Calculated properties

We ran r2SCAN+U on Ba2MnNbO6 (space group C2/c) (at 600 K) and found that its lattice thermal conductivity κ_L of an individual 100 nm crystallite along the a axis is 2.6 W/mK, its lattice thermal conductivity along the b axis within a single 100 nm grain is 2.2 W/mK and its single-grain lattice thermal conductivity κ_l (c axis, 100 nm grain) is 2.5 W/mK.